* orthorhombic Nb₅Si₃ (Fmmm, #69): HSE06 density of states within about 0.4 eV of the Fermi energy 0.315 states/eV per atom
* A15 Nb₃Al (Pm-3n, #223), lutetium-for-niobium substitution (LuNb), 16.7% Lu substitution: vdW-DF-C09 density of states within about 0.4 eV of the Fermi energy 1.178 states/eV per atom